DFT results

r2SCAN+rVV10 gives the lanthanum gallium nitride La₃GaN [Pm3̄m] a computed electronic band gap of 0.00 eV.